Task: estimate the r2SCAN result for Sc4InAl (No. 187).
Answer: energy above the convex hull 5 meV/atom, E_coh per atom 4.10 eV atom⁻¹, density of states at the Fermi energy 0.80 per eV per atom, band value of the electronic specific heat coefficient 11.28 mJ/(mol K²) and calculated density 4.01 g/cm^3

Task: estimate the r2SCAN result for Sc2HfNi4Ge4 (No. 71).
Answer: energy above the convex hull 21 meV/atom, E_coh per atom 5.14 eV atom⁻¹, density of states at the Fermi energy 0.61 per eV per atom, band value of the electronic specific heat coefficient 15.8 mJ/(mol K²), calculated density 8.10 g/cm^3 and heat of formation with spin-orbit effects included -0.724 eV atom⁻¹

Q: What does r2SCAN give for TiRuC (No. 189)?
A: The energy above the convex hull is 328 meV/atom, the E_coh per atom is 6.52 eV atom⁻¹, the density of states at the Fermi energy is 0.60 per eV per atom, the band value of the electronic specific heat coefficient is 4.23 mJ/(mol K²) and the calculated density is 8.11 g/cm^3.

Task: estimate the r2SCAN result for ScGa6 (No. 125).
Answer: energy above the convex hull 49 meV/atom, E_coh per atom 3.25 eV atom⁻¹, density of states at the Fermi energy 0.18 per eV per atom, band value of the electronic specific heat coefficient 3.01 mJ/(mol K²) and calculated density 6.12 g/cm^3